| Crystal | Space group | Method | Total spin moment [μB per formula unit] |
|---|---|---|---|
| tetragonal ZrIn$_2$ | I4$_1$/amd | r²SCAN | 0.00 |
| orthorhombic LaPtSn | Cmc2$_1$ | r²SCAN | 0.00 |
| Zr6MnS2 | P-62m | r²SCAN | 0.00 |
| tetragonal Be$_4$ThO$_6$ | I-42m | r²SCAN | 0.00 |
| Cs3Y2USe6 (cesium yttrium uranium selenide) | C2/m, monoclinic | r²SCAN+rVV10 | 0.00 |
| cubic ScCu$_5$ | F-43m | r²SCAN | 0.00 |
| hexagonal Bi$_2$Ge$_3$O$_9$ | P6$_3$/m | HSEsol | 0.00 |
| tetragonal MnBi | P4/nmm | r²SCAN+rVV10 | 4.0 |